DFT results

[r2SCAN meta-GGA] MnZr2Ge2 (No. 12): magnetic moment = 0.00 μB/formula unit
[HSE06 hybrid DFT] Ca2Co3O8 (C2/m) (remark: other calculations of this phase find no net moment): net magnetic moment = 3.00 μB per formula unit
[r2SCAN meta-GGA] SnAl3Au2 (No. 166): total spin moment per formula unit = 0.00 μB
[r2SCAN+U] V2Si2O7 (No. 227): net moment = 4.00 μB per formula unit
[r2SCAN+rVV10] TlRbBr2 (No. 123): total spin moment = 0.00 μB/formula unit
[r2SCAN meta-GGA] NpRu2Si2 (I4/mmm): magnetic moment per formula unit = 0.00 μB
[DFT-LDA] Hf12PbGe4C6Bi (P-6): total spin moment = 0.00 μB per formula unit
[r2SCAN meta-GGA] HfO2 (No. 189): net magnetic moment = 0.00 μB/formula unit
[r2SCAN+rVV10] MoAu2Pd2Te5 (No. 12): total magnetic moment = 0.00 μB/formula unit
[r2SCAN+U] TiKO2 (No. 166): total spin moment = 0.00 μB/formula unit
[DFT (PBEsol)] NiCo2MnB2 (No. 8) (remark: another spin order may be lower): total spin moment = 3.18 μB/formula unit
[r2SCANh] In2CdS4 (No. 74): total spin moment = 0.00 μB/formula unit